[r2SCAN] Ta4GaC2As in P-6m2: free-carrier plasma frequency = 4.65 eV, RMS Fermi velocity = 6.53 ×10⁵ m/s, electrical resistivity times electron MFP = 15.6 ×10⁻¹⁶ Ω m², min. plasma freq. = 2.51 eV, highest plasma frequency ωp in any direction = 5.41 eV, ρ0λ along the best axis = 11.7 ×10⁻¹⁶ Ω m²
[r2SCAN+rVV10 and r2SCAN] Sr2MgP2 in Cmc21: conduction-band Fröhlich electron–phonon coupling constant = 0.955, conduction-band polaron binding energy = 34 meV, m*_pol (electron) = 0.48 m_e, hole–LO-phonon Fröhlich coupling αh = 1.31, hole polaron stabilization energy = 48 meV, hole effective mass including the polaron correction = 1.0 m_e
[PET-OMat-S (machine-learned potential)] Mg₄S₄SnTe in R3m: lowest optical-branch frequency at the BZ center (negative for an imaginary mode) = 57.11 cm⁻¹
[r2SCAN] Sc₆Sn₂Zn in P6̄2m: mean-field transition temperature TMF = 659 K, paramagnetic Curie–Weiss temperature = 659 K, magnon bandwidth = 659 meV
[r2SCAN+rVV10] HgKSbTe₃ in Cmc2₁: hull distance = 0.0 meV per atom, cohesive energy (E_coh) = 2.46 eV/atom, calculated density = 6.18 g/cm³, formation energy per atom including spin-orbit coupling = -0.465 eV/atom
[r2SCAN+rVV10] CdNp₃Rb₂S₈ in Cm: Vzz(Cd) = 8.05 ×10²¹ V/m², asymmetry parameter of the electric field gradient at Cd = 0.80
[r2SCAN] AlCHfSc₂(101) surface in P4/mmm, half a plane of ScHf termination above ScAlC: average surface energy = 2.23 J m-2, average of the principal surface stresses (mean of both faces, tension positive) = 1.4 N/m
[r2SCAN+rVV10] BiInSe2 in C2/m: C46 = -3.5 GPa
[LAK] Ti2VMoC4 in P2/m (remark: doubtful: it includes the strain energy of another functional's geometry): formation energy per atom = -0.60 eV/atom
[r2SCAN+rVV10] AgCuIn2Te2Se2 in C2: bulk-to-shear modulus ratio = 3.13, vl = 3.58 km s⁻¹, shear sound velocity = 1.69 km s⁻¹, Debye sound velocity vD = 1.91 km s⁻¹, Debye temperature (ΘD) = 185 K, minimum phonon thermal conductivity = 0.41 W/(m·K)
[r2SCAN with HSE06 band edges] B₆Ba₇O₁₈Zr in R3̄, point defect V_{O}, site 18f at 0.04 0.87 0.17: double acceptor level (-/2-) above Ev = 5.58 eV, double acceptor level (-/2-) below Ec = 0.16 eV
[r2SCAN] FeHf₂Nb in P4/mmm: mean Bader effective charge QB of Hf = 0.98 e, mean Bader effective charge QB of Nb = -0.59 e, mean Bader effective charge QB of Fe = -1.38 e
[r2SCAN+rVV10] AlBa₂S₄(100) surface in P1̄, S termination above AlS: outward shift δz of outer S atoms with respect to mid-slab = -0.06 angstrom
[r2SCAN] GaNi₆Y₂ in C2/m: free-carrier plasma frequency = 2.98 eV, RMS Fermi velocity = 3.06 ×10⁵ m/s, electrical resistivity times electron MFP = 18.0 ×10⁻¹⁶ Ω m², min. plasma freq. = 2.63 eV, highest plasma frequency ωp in any direction = 3.45 eV, ρ0λ along the best axis = 13.9 ×10⁻¹⁶ Ω m²
[r2SCAN+rVV10] Hf3TiO8 in R-3m, at 15 GPa: hole effective mass (harmonic mean over directions) = 0.735 m_e
[r2SCAN] KSb(NO3)F3 in Pbca: average Bader volume of K = 19.7 Å³, average Bader volume of Sb = 17.4 Å³, average Bader volume of N = 5.6 Å³, average Bader volume of O = 14.6 Å³, average Bader volume of F = 17.0 Å³
[r2SCAN] O₈P₂Zn₃ in P1̄: electron effective mass along a direction 16° from [100] = 0.40 m_e, electron effective mass at 15° from the normal to the ac plane = 0.45 m_e, electron effective mass at 15° from the c axis = 0.49 m_e
[r2SCAN+rVV10] monoclinic NiPS₃ (001) grown on hexagonal K₃As (0001): W_sep = 0.526 J m-2, minimum interfacial distance = 3.20 angstrom, interface dipole barrier = 2.62 eV
[r2SCAN] half-Heusler PtSnTh: single-axis rms displacement u_rms (Th, 298 K) = 0.071 angstrom, single-axis rms displacement u_rms (Pt, 298 K) = 0.089 angstrom, single-axis rms displacement u_rms (Sn, 298 K) = 0.078 angstrom
[r2SCAN] Si–Al–O–N glass (35 at.% Si, 1.8 at.% Al, 44.2 at.% O and 19 at.% N) (remark: a learned potential made the glass): static relative permittivity εr = 5.10
[r2SCAN+rVV10 with HSE06 band edges] Ba5Se4S in Immm, N on Se's site, site 4j at 0.5 0 0.1: donor level (+/0) above Ev = 0.71 eV, donor level (+/0) below Ec = 2.13 eV, acceptor level (0/-) above Ev = 1.73 eV, acceptor level (0/-) below Ec = 1.11 eV
[r2SCAN+rVV10] Ba₃S₇Sb₂ in C2/c: bulk modulus B0 = 29 GPa
[r2SCAN+rVV10] AuN₄Sr₈ in R3̄m: Fermi-level density of states g(EF) in the presence of SOC = 0.25 per eV per atom
[PBEsol] AlCuHg₂Te₄ in I4̄, temperature: 300, grain: 20: proportion of heat-carrying phonon scattering caused by 4-phonon interactions at 300 K (Peierls-Boltzmann equation, DFT-PBEsol) = 26.9 %, PBEsol BTE phonon MFP at 50% thermal conductivity accumulation at 300 K = 143.3 nm
[r2SCAN with HSE06 band edges] Ca₃O₄Sr in Pm3̄m, point defect Fe_{Ca}: double donor level (2+/+) below Ec = 4.21 eV, donor level (+/0) above Ev = 2.50 eV, donor level (+/0) below Ec = 2.53 eV, acceptor level (0/-) above Ev = 4.08 eV, acceptor level (0/-) below Ec = 0.95 eV
[r2SCAN with HSE06 band edges] AgCuAl2S4 in I-42m, Ag on Cu's site, in the growth that favours it most: formation energy E_f of the defect with charge 0 for a Fermi level at the top of the valence band = 0.19 eV, formation energy E_f of the defect with charge -1 for a Fermi level at the top of the valence band = 3.56 eV
[HSE06 with r2SCAN's spin-orbit shift] MoSe2 on MoS2: calculated band gap of MoS₂ = 2.07 eV, calculated band gap of MoSe₂ = 1.79 eV
[r2SCAN+U] Ca3EuMn2O8 in P4mm: cell volume per atom = 11.9 A^3/atom
[PBE0-1/3+SOC] P₄Se₇Si in P3̄m1: calculated band-gap energy = 0.64 eV
[r2SCAN+rVV10] BaCuScSe₃ in P2₁/m: C11 = 71.1 GPa, C12 = 37.4 GPa, C13 = 37.5 GPa, C22 = 114 GPa, C23 = 28.6 GPa, C33 = 99.6 GPa
[PET-MAD-S 1.6 (machine-learned potential)] PtGaGe in F-43m, neutral Ga vacancy, 24-atom cell, from the pure elements: formation enthalpy = 1.25 eV
[r2SCAN] Ba2CuO2Cl in R-3m: percentage lattice strain Δa/a at 1% volume dilatation = 0.29, percent change in lattice parameter c per 1% change in volume = 0.42